| Compound | Space group | Method | Result |
|---|---|---|---|
| Ga5 Pt3 Si1 | C2/c | r2SCAN | elastic constant (C46) 0.8 GPa |
| Br6 In1 K5 | C2/m | HSE06 | theoretical band gap 4.3 eV |